## trigonal KSb3Te2 in P-3m1
DFT-r2SCAN results
unit-cell volume (6 atoms): 202.3 Å³